Simulation summary

Task: estimate the DFT-r2SCAN result for Ag9In4 [P-43m].
Answer: elastic shear modulus 38.1 GPa, Young's modulus E 100 GPa, Poisson ratio 0.31, ρ 9.71 g/cm³, inverse volume compressibility 88.7 GPa and universal anisotropy index A^U 0.01
Measurements on Ag9In4 (P-43m) find a density of 9.9 g/cm³ (Al4Cu9 type).

Task: estimate the DFT-r2SCAN result for Ti2ON [P4/mmm].
Answer: elastic shear modulus 146 GPa, Young's modulus E 367 GPa, Poisson ratio 0.26, ρ 5.46 g/cm³, inverse volume compressibility 255 GPa and universal anisotropy index A^U 0.84